First-principles data

Co1 Na1 O6 V2 (C2/m) by PBE+U -> unit cell volume (Z = 2) 254.0 Å³
CoPtCuAl5 (P4mm) by PBEsol -> unit cell volume 109.7 Å³, number of formula units Z 1
TiTaGe2 (Amm2) by LDA -> unit cell volume 125.8 Å³, number of atoms in the cell 8
Mg2GePBr3 (P4/mmm) by PET-OMAD-S (machine-learned potential) -> unit cell volume 160.0 Å³, number of formula units Z 1, volume per atom 22.85 Å³
wolframite-type MgMoO4 by r2SCAN+U -> unit cell volume 130.6 Å³, number of atoms in the cell 12
Cs2 H6 Mg1 Sn1 (Fm-3m) by HSE06 -> unit cell volume 694.4 Å³, number of atoms in the cell 40
Al2GaAs3 (Imm2) by r2SCAN -> unit cell volume (12 atoms) 274.0 Å³, volume per atom 22.84 Å³
Co1 Fe1 Mn1 (P4/nmm) by r2SCAN -> unit cell volume 72.66 Å³, number of formula units Z 2
B2 Si1 V5 (I4/mcm) by PBE -> unit cell volume 359.1 Å³, number of formula units Z 4
GaIn2SbAs2 (I-4m2) by PET-MAD-S 1.6+D3(BJ) (machine-learned potential) -> unit cell volume (12 atoms) 336.3 Å³
C1 Hf2 N3 Ti2 (P3m1) by SG4 -> unit cell volume (8 atoms) 84.42 Å³
Sn3 Te4 (R-3m) by rev-vdW-DF2 -> unit cell volume (hexagonal axes, 21 atoms) 671.6 Å³
Mo1 Si2 Ti1 (Pmc2_1) by r2SCAN -> unit cell volume 1028 Å³, number of atoms in the cell 72
Ge1 Lu1 S1 (P4/nmm) by r2SCAN -> unit cell volume 118.1 Å³, number of atoms in the cell 6, volume per atom 19.68 Å³
CaPdAl6 (P4/mmm) by r2SCAN -> unit cell volume (8 atoms) 154.4 Å³
arsenopyrite (FeAsS) by r2SCAN -> unit cell volume 170.6 Å³, number of formula units Z 4, volume per atom 14.22 Å³